## LiCu2Al [Fm-3m]
PET-OMAD-S (machine-learned potential) results
remark: without LO-TO splitting
ω_max(Γ): 431 cm-1

## ordered Mg0.25Cd0.75Se [P-43m], start: r²SCAN
G0W0 from r2SCAN results
minimum direct band gap E_g (G0W0 on r2SCAN): 2.44 eV
E_g,dir − E_g (G0W0 on r2SCAN): 0.00 eV

## LiAgPdI6 [C2/c]
r2SCAN+rVV10 results
magnetic moment: 0.00 Bohr magnetons per atom

## BaBiF6 [Cmme]
PBEsol results
density: 5.92 g cm⁻³
density of states at the Fermi level: 0.38 per eV per atom

## fcc Ag, +3% shear strain between [001] and [110]
SCC-DFTB (tight binding) results
computed bandgap: 0.00 eV
lab value: unstrained Ag (Fm-3m): band gap = 0 eV (a metal, no gap)

## ScNbTc4 [F-43m]
r²SCAN results
magnetic moment: 0.00 Bohr magnetons per atom

## Bi2TeO6 [P2_1/c]
r2SCAN+D4 results
total (electronic + ionic) dielectric constant: 62.3
lab value: Bi2TeO6 (phase not stated): static permittivity = 56 (ceramic, microwave frequency, sintered in oxygen)

## CsSrH3 [Pm-3m], La-for-Sr substitution
r2SCAN, against HSE06's band edges results
depth of the defect's deepest level from the nearer band edge: 1.08 eV
donor transition level of the dopant below the conduction-band minimum: 1.08 eV

## ordered Na0.5Li1.5AuIn [P-4m2], wavelength: 633, thickness: 10
PBEsol, for the best-conducting or the mean polarisation results
first plasmon energy E_p (best-conducting or mean polarisation): 2.67 eV

## LiV8O13 [P1]
PBE+U results
largest atomic spin magnetic moment: 1.930 μ_B

## CuAl [Pm-3m]
PBEsol results
density: 5.841 g cm⁻³
mean nearest-neighbour distance: 2.557 Å
lattice parameter a: 2.952 Å
average Cu-site bond length (8 nearest neighbors): 2.557 Å
lab value: CuAl (body-centered orthorhombic): density = 5.13 g/cm³

## ordered Hg0.5Cd0.5I2 [C2/m]
a calculation of effective masses (r2SCAN on HSE06+D3's structure, without spin-orbit coupling) results
average hole effective mass: 1.14 m₀
m*_DOS,e: 0.79 m₀
lightest principal electron mass: 0.35 m₀
m*_e along the heaviest axis: 0.78 m₀
splitting between the lowest and next conduction bands at the conduction band minimum: 1.42 eV
valence-band DOS effective mass: 2.54 m₀